Formula & Symmetry & Case & Theory & Result \\
\hline
trigonal MgMnTeO6 & P312 & at 600 K & r2SCAN+U & median speed (heat carriers along the worst direction) 2.1 km/s; median lifetime (heat carriers along the worst direction) 4.9 ps \\
trigonal Pt2Se3S & P-3m1 & at 300 K & r2SCAN+rVV10 & median speed (heat carriers along the best direction) 2.1 km/s; median lifetime (heat carriers along the best direction) 40 ps \\